Computed values

## Sc5Zn2Bi (#140)
r²SCAN results
remark: metallic, and in good metals electrons carry most of the heat
bulk/shear modulus ratio: 1.68
longitudinal wave velocity: 4.91 km s⁻¹
transverse sound velocity: 2.83 km s⁻¹
mean sound velocity v_m: 3.14 km s⁻¹
Θ_D: 335 K
κ_L,min: 0.76 W/(m·K)

## LiNiAl2 (#225), (210) surface plane, spin-restricted
r²SCAN results
surface energy: 1.54 J/m^2

## FeScIn2O6 (#146)
r²SCAN+U results
electron DOS effective mass: 4.9 m₀
effective density of states for electrons at room temperature: 2.7e+20 cm⁻³
energy distance to the next-lowest conduction band with the same spin orientation: 0.01 eV
hole effective mass: 5.9 m₀
m_h* (DOS): 7.5 m₀
effective valence band density of states (300 K): 5.1e+20 cm⁻³

## ScTi2B2N2 (#166)
r²SCAN results
E_form: -1.62 eV atom⁻¹

## La2AuGe (#123), copper substitutional on gold (Cu_Au), 1/8 substitution
HSE06 results
substitutional energy: 1.27 eV

## W5Al2C3 (#166)
PBEsol results
density of electronic states g(E) within roughly 0.2 eV on either side of the Fermi level: 0.656 states/eV per atom

## Bi3SbTe6 (R-3m)
r²SCAN + SOC results
remark: The undoped crystal's own electrons and holes change the coefficient by 10 μV/K or more up to 10¹⁹ per cm³ at 300 K, up to 10²⁰ at 600 K and up to 10²⁰ at 900 K, and the second set's often at heavier doping and lower temperature too. Those values hang on the gap, and on giving electrons and holes the same relaxation time. r2SCAN usually makes a gap too narrow. HSE06 gives these bands a gap of 0.12 eV
undoped conductivity σ along lattice vector a divided by scattering time τ at room temperature: 0.73 ×10¹⁸ per Ω m s
undoped conductivity σ along lattice vector a divided by scattering time τ at 600 K: 4.6 ×10¹⁸ per Ω m s
undoped conductivity σ along lattice vector a divided by scattering time τ at 900 K: 9.8 ×10¹⁸ per Ω m s
c-axis electrical conductivity per relaxation time σ/τ of the undoped material at room temperature: 0.21 ×10¹⁸ per Ω m s
c-axis electrical conductivity per relaxation time σ/τ of the undoped material at 600 K: 1.2 ×10¹⁸ per Ω m s
c-axis electrical conductivity per relaxation time σ/τ of the undoped material at 900 K: 2.7 ×10¹⁸ per Ω m s

## ZnO(10-10) covered by Ti3Pd5
r²SCAN with HSE06 band edges results
remark: this method failed its lab check
n-SBH: -0.35 eV
p-SBH: 2.85 eV